| compound | space group | functional | result |
|---|---|---|---|
| Au5Cu5Ca2 | Pmmm, orthorhombic | DFT-r2SCAN | unit cell volume 210.7 Å³; number of formula units Z 1 |
| HoNaO2 | R-3m, rhombohedral | DFT-PBEsol | unit cell volume (hexagonal axes, Z = 3) 162.4 Å³ |
| wurtzite mercuric selenide | - | PET-OMat-S (machine-learned potential) | unit cell volume 123.5 Å³; number of atoms in the cell 4 |
| B2 GaNi | - | DFT-PBE | unit cell volume 25.01 Å³; number of formula units Z 1; volume per atom 12.51 Å³ |
| HgRb2P | R-3m, rhombohedral | r2SCAN+rVV10 | unit cell volume (hexagonal axes, Z = 18) 2665 Å³ |
| MnAu2Sn3 | R-3c | DFT-r2SCAN | unit cell volume (hexagonal axes) 803.5 Å³; number of formula units Z 6 |
| Sn2TiIn3O6 | C2/m, monoclinic | MACE-MPA-0 (machine-learned potential) | unit cell volume (Z = 2) 386.3 Å³ |
| NiCdZn2 | P4/mmm | PET-OMat-S (machine-learned potential) | unit cell volume (Z = 1) 61.20 Å³ |